compound; symmetry; method; result
B1 HNa; -; PBEsol+D3(BJ); cell volume V (8 atoms) 102.3 Å³
Ga2MgO4Se2W; P3m1; r2SCAN+rVV10; cell volume V (10 atoms) 140.7 Å³